Sr6YMn(BO3)6 [P-1]; r²SCAN+U shifted to the HSE06 gap; refractive index at 589 nm (at 20° from c) 1.72; refractive index at 589 nm (at 32° from b) 1.77; refractive index at 589 nm (at 52° from a) 1.80
BaMgGeS4 [P21/m]; r²SCAN+rVV10 shifted to the HSE06 gap; refractive index at 589 nm (along b) 2.28; refractive index at 589 nm (at 6° from a) 2.30; refractive index at 589 nm (nearly perpendicular to the ab plane) 2.37
RbAc(SO4)2 [P-1]; r²SCAN shifted to the HSE06 gap; refractive index at 589 nm (at 18° from b) 1.65; refractive index at 589 nm (at 15° from a) 1.67; refractive index at 589 nm (at 28° from c) 1.67
CsRb2SbCl6 [R3]; r²SCAN shifted to the HSE06 gap + spin-orbit coupling; refractive index at 589 nm (across c) 1.79; refractive index at 589 nm (along c) 1.77
YMnTeO₆ [C2/c, no. 15]; r²SCAN+U shifted to the HSE06 gap; refractive index at 589 nm (at 29° from c) 1.88; refractive index at 589 nm (at 30° from a) 1.98; refractive index at 589 nm (along b) 2.05
Ba₃Ca₂(PO₄)₃F [P6₃/m, no. 176]; r²SCAN shifted to the HSE06 gap; refractive index at 589 nm (across c) 1.68; refractive index at 589 nm (along c) 1.69
La₃NpO₈ [Cmcm, no. 63]; r²SCAN shifted to the HSE06 gap; refractive index at 589 nm (along a) 2.23; refractive index at 589 nm (along b) 2.22; refractive index at 589 nm (along c) 2.23
Ba3Si6O9N4 [P3]; r²SCAN shifted to the HSE06 gap; refractive index at 589 nm (across c) 1.77; refractive index at 589 nm (along c) 1.76
NaSnO(AsO₄) [C2/c, no. 15]; r²SCAN shifted to the HSE06 gap; refractive index at 589 nm (nearly perpendicular to the bc plane) 1.76; refractive index at 589 nm (along b) 1.79; refractive index at 589 nm (at 10° from c) 1.81
Cs2RbCrO4 [C2]; r²SCAN+U shifted to the HSE06 gap; refractive index at 589 nm (at 7° from a) 1.77; refractive index at 589 nm (nearly perpendicular to the ab plane) 1.77; refractive index at 589 nm (along b) 1.79
Ni₂CoCl₆ [C2/m, no. 12]; r²SCAN+U+rVV10 shifted to the HSE06 gap; refractive index at 589 nm (at 29° from a) 1.90; refractive index at 589 nm (at 44° from c) 1.97; refractive index at 589 nm (along b) 1.98
Rb₃USn₂S₆ [C2/m, no. 12]; r²SCAN+rVV10 shifted to the HSE06 gap; refractive index at 589 nm (perpendicular to the ab plane) 2.45; refractive index at 589 nm (at 24° from a) 3.18; refractive index at 589 nm (at 24° from b) 3.21
PaS₄I [P2₁/m, no. 11]; r²SCAN+rVV10 shifted to the HSE06 gap; refractive index at 589 nm (at 21° from c) 2.59; refractive index at 589 nm (along b) 2.80; refractive index at 589 nm (at 49° from a) 3.23
BiSbTe3 [P21/m]; r²SCAN+rVV10 shifted to the HSE06 gap; refractive index at 589 nm (along b) 5.18; refractive index at 589 nm (perpendicular to the bc plane) 5.36; refractive index at 589 nm (along c) 6.38
Ca₂ScUO₆ [P2₁/c, no. 14]; r²SCAN+U shifted to the HSE06 gap; refractive index at 589 nm (at 19° from c) 2.02; refractive index at 589 nm (along b) 2.03; refractive index at 589 nm (at 15° from a) 2.03
C6H16CaN14O10 [P-1]; r²SCAN+rVV10 shifted to the HSE06 gap; refractive index at 589 nm (at 26° from c) 1.44; refractive index at 589 nm (at 39° from b) 1.82; refractive index at 589 nm (at 51° from b) 3.18
CaBeSbH [P3m1]; r²SCAN shifted to the HSE06 gap; refractive index at 589 nm (across c) 3.44; refractive index at 589 nm (along c) 3.08
Cs₅PtO₂Se [P4/mmm, no. 123]; r²SCAN+rVV10 shifted to the HSE06 gap; refractive index at 589 nm (across c) 1.95; refractive index at 589 nm (along c) 2.10
C₂₄H₃₆N₂O₄S₂ [P-1, no. 2]; r²SCAN+rVV10 shifted to the HSE06 gap; refractive index at 589 nm (at 41° from a) 1.58; refractive index at 589 nm (at 41° from c) 1.75; refractive index at 589 nm (at 50° from a) 1.79
ErAlTeO6 [P-31c]; r²SCAN shifted to the HSE06 gap; refractive index at 589 nm (across c) 1.86; refractive index at 589 nm (along c) 1.82
AuO [P2₁/c, no. 14]; r²SCAN+rVV10 shifted to the HSE06 gap; refractive index at 589 nm (perpendicular to the bc plane) 2.56; refractive index at 589 nm (along b) 4.82; refractive index at 589 nm (along c) 5.51
TlScGeI₆ [P312, no. 149]; r²SCAN+rVV10 shifted to the HSE06 gap; refractive index at 589 nm (across c) 2.63; refractive index at 589 nm (along c) 2.50
Y₂CuFeO₆ [P2₁/c, no. 14]; r²SCAN+U shifted to the HSE06 gap; refractive index at 589 nm (along b) 3.41; refractive index at 589 nm (at 6° from a) 3.76; refractive index at 589 nm (nearly perpendicular to the ab plane) 4.54
Ba₂Zn₂As₃ [C2/m, no. 12]; r²SCAN+rVV10 shifted to the HSE06 gap; refractive index at 589 nm (at 54° from c) 3.68; refractive index at 589 nm (along b) 3.80; refractive index at 589 nm (at 17° from a) 4.02
Rb₂NaOBr [P4/mmm, no. 123]; r²SCAN+rVV10 shifted to the HSE06 gap; refractive index at 589 nm (across c) 1.78; refractive index at 589 nm (along c) 1.73
TlCuZrSeS₂ [Cmcm, no. 63]; r²SCAN shifted to the HSE06 gap; refractive index at 589 nm (along a) 3.35; refractive index at 589 nm (along b) 3.09; refractive index at 589 nm (along c) 4.07
GaNbO₄ [C2/m, no. 12]; r²SCAN shifted to the HSE06 gap; refractive index at 589 nm (at 18° from a) 2.02; refractive index at 589 nm (along b) 2.05; refractive index at 589 nm (at 35° from c) 2.10
RbNaYCl5 [C2/c]; r²SCAN+rVV10 shifted to the HSE06 gap; refractive index at 589 nm (along c) 1.62; refractive index at 589 nm (perpendicular to the bc plane) 1.64; refractive index at 589 nm (along b) 1.64
LiMn₂SbO₆ [R3, no. 146]; r²SCAN+U shifted to the HSE06 gap; refractive index at 589 nm (across c) 3.49; refractive index at 589 nm (along c) 3.15
TiOSCl₆ [P-1, no. 2]; r²SCAN+U+rVV10 shifted to the HSE06 gap; refractive index at 589 nm (at 33° from b) 1.90; refractive index at 589 nm (at 29° from c) 2.09; refractive index at 589 nm (at 61° from c) 2.13
Bi₂TiO₅ [Pnma, no. 62]; r²SCAN shifted to the HSE06 gap + spin-orbit coupling; refractive index at 589 nm (along a) 2.45; refractive index at 589 nm (along b) 2.46; refractive index at 589 nm (along c) 2.36
ordered Na₀.₅Li₀.₅PuBr₄ [P2/m, no. 10]; r²SCAN+rVV10 shifted to the HSE06 gap; refractive index at 589 nm (at 38° from a) 1.76; refractive index at 589 nm (along b) 1.83; refractive index at 589 nm (at 41° from c) 1.84